{"compound": "HfIn", "space_group": "P4/mmm", "method": "r2SCAN", "optical reflectivity R at 450 nm [%]": 45, "optical reflectivity R at 550 nm [%]": 48, "optical reflectivity R at 633 nm [%]": 49, "optical reflectivity R at 650 nm [%]": 49}